1. CaHe2ZrF6 (Fm-3m): r²SCAN+D3(BJ)-ATM (remark: doubtful) electron band mass 3.11 m₀
2. VSe4 (P4/mcc, No. 124): MACE-MPA-0 (machine-learned potential) modulus of rigidity (Hill average) 21.19 GPa, E_Hill 52.24 GPa, elastic stiffness constant C11 62.44 GPa, elastic stiffness constant C12 22.29 GPa, elastic stiffness constant C13 12.93 GPa, elastic stiffness constant C33 71.65 GPa
3. C14H20Co3N22O10 (P-1, No. 2): r²SCAN+rVV10 E_exfol 16.6 meV Å⁻², exfoliation energy 24 meV per atom, ionisation energy of the monolayer 4.95 eV, electron affinity (EA) of a single layer 3.49 eV
4. AgCd2GaS4 (I-42m), S vacancy, in the growth that favours it most: r²SCAN with HSE06 band edges formation energy E_f of the defect with charge +2 for a Fermi level at the top of the valence band 0.09 eV, formation energy E_f of the defect with charge 0 for a Fermi level at the top of the valence band 1.95 eV, formation energy E_f of the defect with charge -1 for a Fermi level at the top of the valence band 4.05 eV, formation energy E_f of the defect with charge -2 for a Fermi level at the top of the valence band 6.55 eV
5. GaAlO3 (R32, No. 155): DFT-HSE06 formation enthalpy -2.53 eV atom⁻¹
6. Na2PdS2 (Cmc2_1, No. 36): SevenNet-l3i5 (machine-learned potential) frequency of the lowest Γ-point optical mode (negative values denote imaginary frequencies) 26.01 cm^-1
7. IrNiSn4 (P4/mmm, No. 123): DFT-r2SCAN frequency of the lowest Γ-point optical mode (negative values denote imaginary frequencies) 82.64 cm^-1
8. NbSn2Se6 (C2/m, No. 12), P = 2 GPa: LAK electronic DOS in a window of about ±0.2 eV centered on the Fermi energy 0.190 states/eV per atom
9. SrAuIn4 (Cmcm): DFT-r2SCAN formation enthalpy -0.47 eV atom⁻¹
10. β-AlGaO3–β-Al0.5Ga1.5O3 heterointerface grown on β-Al0.5Ga1.5O3(010): a dielectric-dependent hybrid + spin-orbit coupling CBM of β-Al0.5Ga1.5O3 relative to β-AlGaO3 -0.616 eV, calculated bandgap of β-AlGaO3 6.261 eV, calculated bandgap of β-Al0.5Ga1.5O3 5.583 eV
11. Ta4Ir2N (Fd-3m): DFT-r2SCAN N(E_F) 0.83 per eV per atom
12. Ag2Al5 (R-3m, No. 166): DFT-r2SCAN Δ_SC 0.074 meV, London penetration depth λ_L 29 nm, ξ 2100 nm, electronic heat capacity coefficient renormalised by electron-phonon coupling 8.0 mJ/(K² mol of formula units), N_↑(E_F) + N_↓(E_F) 0.34 per eV per atom, unscreened plasma frequency 8.0 eV